Calculated properties

According to r2SCAN+rVV10, non-crystalline SiC (atomic ratio Si:C = 37:63, mass density 2.143 g cm⁻³) (remark: a learned potential made the glass) has a harmonic heat capacity at 100 K of 0.210 J g⁻¹ K⁻¹, a harmonic heat capacity at 150 K of 0.385 J g⁻¹ K⁻¹, a harmonic heat capacity at 200 K of 0.544 J g⁻¹ K⁻¹, a harmonic heat capacity at 250 K of 0.678 J g⁻¹ K⁻¹, a harmonic heat capacity at 300 K of 0.788 J g⁻¹ K⁻¹ and a harmonic heat capacity at 400 K of 0.953 J g⁻¹ K⁻¹.
According to r2SCAN+rVV10, non-crystalline TaBiTiOx (Ta:Bi:Ti = 50:34:16) (remark: a learned potential made the glass) has a harmonic heat capacity at 100 K of 0.134 J g⁻¹ K⁻¹, a harmonic heat capacity at 150 K of 0.191 J g⁻¹ K⁻¹, a harmonic heat capacity at 200 K of 0.234 J g⁻¹ K⁻¹, a harmonic heat capacity at 250 K of 0.266 J g⁻¹ K⁻¹, a harmonic heat capacity at 300 K of 0.290 J g⁻¹ K⁻¹ and a harmonic heat capacity at 400 K of 0.321 J g⁻¹ K⁻¹.
At the r2SCAN+rVV10 level, amorphous Sb22Ge14Se64 (remark: a learned potential made the glass) shows a harmonic heat capacity at 500 K of 0.280 J g⁻¹ K⁻¹ and a harmonic heat capacity at 600 K of 0.282 J g⁻¹ K⁻¹.
According to r2SCAN+rVV10, amorphous Ti53Al47 oxide (remark: a learned potential made the glass) has a harmonic heat capacity at 100 K of 0.228 J g⁻¹ K⁻¹, a harmonic heat capacity at 150 K of 0.390 J g⁻¹ K⁻¹, a harmonic heat capacity at 200 K of 0.526 J g⁻¹ K⁻¹, a harmonic heat capacity at 250 K of 0.634 J g⁻¹ K⁻¹, a harmonic heat capacity at 300 K of 0.716 J g⁻¹ K⁻¹ and a harmonic heat capacity at 400 K of 0.826 J g⁻¹ K⁻¹.
At the r2SCAN+rVV10 level, non-crystalline (Hf0.87Zr0.13)O2 (remark: a learned potential made the glass) shows a harmonic heat capacity at 100 K of 0.119 J g⁻¹ K⁻¹, a harmonic heat capacity at 150 K of 0.178 J g⁻¹ K⁻¹, a harmonic heat capacity at 200 K of 0.225 J g⁻¹ K⁻¹, a harmonic heat capacity at 250 K of 0.259 J g⁻¹ K⁻¹, a harmonic heat capacity at 300 K of 0.285 J g⁻¹ K⁻¹ and a harmonic heat capacity at 400 K of 0.317 J g⁻¹ K⁻¹.
At the r2SCAN+rVV10 level, non-crystalline LaGeTeOx (La:Ge:Te = 36:9:55) (remark: a learned potential made the glass) shows a harmonic heat capacity at 500 K of 0.410 J g⁻¹ K⁻¹ and a harmonic heat capacity at 600 K of 0.421 J g⁻¹ K⁻¹.
At the r2SCAN+rVV10 level, non-crystalline SiBaPOx (Si:Ba:P = 50:25:25) (remark: a learned potential made the glass) shows a harmonic heat capacity at 500 K of 0.671 J g⁻¹ K⁻¹ and a harmonic heat capacity at 600 K of 0.710 J g⁻¹ K⁻¹.
At the r2SCAN+rVV10 level, non-crystalline SbTeSe (atomic ratio Sb:Te:Se = 50:25:25) (remark: a learned potential made the glass) shows a harmonic heat capacity at 100 K of 0.181 J g⁻¹ K⁻¹, a harmonic heat capacity at 150 K of 0.201 J g⁻¹ K⁻¹, a harmonic heat capacity at 200 K of 0.210 J g⁻¹ K⁻¹, a harmonic heat capacity at 250 K of 0.214 J g⁻¹ K⁻¹, a harmonic heat capacity at 300 K of 0.216 J g⁻¹ K⁻¹ and a harmonic heat capacity at 400 K of 0.218 J g⁻¹ K⁻¹.